chalcopyrite As2BeSi was studied in r2SCAN+rVV10, where its r2SCAN-BTE phonon thermal conductivity at 300 K, maximised over all directions equals 129.45 W/(m K) and its isotope effect P = κ_pure/κ_nat − 1 on the lattice thermal conductivity at 300 K in vdW-corrected r2SCAN equals 0.94 %.
Within r²SCAN, the gallium aluminum oxide Ga3AlO6 [R-3] is found to have a r2SCAN-BTE phonon thermal conductivity at 300 K, maximised over all directions of 14.32 W/(m K).